Crystal	Symmetry	Functional	Electronic permittivity by r2SCAN
MgTeO4	Cmmm	DFT-r2SCAN	3.63